Simulation summary

compound, symmetry, system, method, remark, result
Ca2Sn, Pnma, electrons, r2SCAN + SOC, "The undoped crystal's own electrons and holes change the coefficient by 10 μV/K or more up to 10¹⁹ per cm³ at 600 K and up to 10²⁰ at 900 K, and the second set's often at heavier doping and lower temperature too. Those values hang on the gap, and on giving electrons and holes the same relaxation time. r2SCAN usually makes a gap too narrow. HSE06 gives these bands a gap of 0.37 eV", peak thermoelectric power factor per relaxation time at 300 K 12 ×10¹⁰ W/(m K² s); peak thermoelectric power factor per relaxation time at 600 K 31 ×10¹⁰ W/(m K² s); peak thermoelectric power factor per relaxation time at 900 K 50 ×10¹⁰ W/(m K² s)
RhNiAgIr3, Amm2, -, SCAN, doubtful: it includes the strain energy of another functional's geometry, ΔEf 0.4 eV atom⁻¹